DFT results

Compound  Symmetry  Method  Electrons' distance to the next band at their edge [eV]  Holes' least distance to the next band, among the states near their edge [eV]  Hole mass in the lightest direction [mₑ]  Hole mass in the heaviest direction [mₑ]  Distance from the holes' edge to the other spin's [eV]  Holes' distance to the next band at their edge [eV]
ZnIn2SnO6  R3  r2SCAN  4.22  0.00  3.84  4.55  0.00  0.13